Simulation summary

Within DFT-r2SCAN, Zr4CuC2N [R-3m] is found to have a permittivity at 633 nm (ε1) of 5.5 and a permittivity at 633 nm (ε2) of 18.
tetragonal ordered Hg0.4Cd0.6Se0.2S0.8 [I-4m2] was studied in r2SCAN+rVV10, where its electron density of states mass equals 0.080 m_e, its effective density of conduction states at 300 K equals 5.7e+17 per cm³, its distance to the next conduction band equals 1.96 eV, its hole mass equals 0.81 m_e, its hole density of states mass equals 1.9 m_e and its effective density of valence states at 300 K equals 6.5e+19 per cm³.